First-principles data

Tl₃Ce₂YS₆ (#12) was studied in r²SCAN+rVV10, where its site moments (Ce) equals 0.99 μB.

An atomically thin sheet of Hf₂Zr₂SnS₁₀ (#12) (2-layer stack) was studied in HISS, where its surface ionization energy equals 7.59 eV.

Within r²SCAN+rVV10, MgZnSn₂As₄ (#82) (600 K) is found to have a cubic forces at classical thermal displacements percent of harmonic of 26, a four phonon percent of heat carrying phonons scattering of 20 and a tunnelling percent of conductivity of 2.

LaYRhGe (#38) was studied in PBEsol (remark: doubtful), where its lattice constant c equals 9.873 Å and its mean distance to the nearest neighbour equals 2.678 Å.

ScPdCuAl (F-43m) was studied in r2SCAN, where its interband ε2 (0.5 eV) equals 71, its interband ε2 (0.75 eV) equals 33, its interband ε2 (1 eV) equals 20, its interband ε2 (1.25 eV) equals 34, its interband ε2 (1.5 eV) equals 19 and its interband ε2 (2 eV) equals 7.1.

CuMgO₂ (#141) was studied in r2SCAN, where its density equals 5.12 g/cm³, its energy above competing phases equals 56 meV/atom and its cohesive energy equals 4.64 eV/atom.

RhSF (#156) was studied in r²SCAN and r²SCAN+rVV10 (remark: signs depend on the cell's orientation), where its ions' part of the Pockels coefficient (r22) equals -1.58 pm/V, its ions' part of the Pockels coefficient (r51) equals -1.04 pm/V, its ions' part of the Pockels coefficient (r13) equals -1.18 pm/V and its ions' part of the Pockels coefficient (r33) equals -2.98 pm/V.

Within r2SCAN, Ag₂Zn₂Ga (#15) is found to have a states at the Fermi level of 0.23 per eV per atom.